r²SCAN predicts that orthorhombic Y₃TaB₇ [Cmcm, #63] has a cell volume per atom of 12 A^3/atom.